First-principles data

compound; space group; case; theory; median free path (heat carriers) [nm]; median speed (heat carriers) [km/s]; median lifetime (heat carriers) [ps]
tetragonal CrGeNbO₆; P4₂nm; at 300 kelvin; r²SCAN+U; 46; 4.1; 8.3
luzonite-type In₀.₂₅Ga₀.₇₅N; -; at 300 kelvin; DFT (r2SCAN); 240; 3.5; 58
CuGaGeTe4; I-4; at 600 K; r²SCAN+rVV10; 34; 1.7; 18
monoclinic MgPSeS₂; C2/m; at 600 kelvin; r²SCAN+rVV10; 30; 3.1; 8.9
tetragonal LuOI; P4/nmm; at 300 kelvin; r²SCAN+rVV10; 7.6; 2.3; 3.9
Sr3Ni2O6; R-3c; at 600 K; r²SCAN+U; 15; 3.4; 4.2
HfFeRuGe; F-43m; at 300 K; DFT (r2SCAN); 39; 2.7; 13
orthorhombic ordered Mg₀.₅Zn₀.₅O; Pna2₁; at 300 kelvin; DFT (r2SCAN); 150; 3.2; 40